Calculated properties

At the PBEsol level, intermetallic Ti$_{4}$GaSn (P$\bar{6}$m2) (under biaxial strain of -3% in the (11$\bar{2}$0) plane) shows a lowest ω$_{opt}$(Γ) (< 0 if imaginary) of 89.26 cm-1.

At the PBEsol level, ordered In$_{0.6}$Ga$_{0.4}$P$_{0.6}$As$_{0.4}$ (Imm2) shows a lowest ω$_{opt}$(Γ) (< 0 if imaginary) of 48.31 cm-1.